Calculated properties

Task: estimate the strained cells' stresses (r2SCAN+rVV10) result for CuPt-ordered AlGaAs2.
Answer: longitudinal modulus, as AMSET was given it 138 GPa

Q: What does strained cells' stresses (r2SCAN+rVV10) give for Cu2BaGeSe4 (P3121)?
A: The longitudinal modulus, as AMSET was given it is 90 GPa.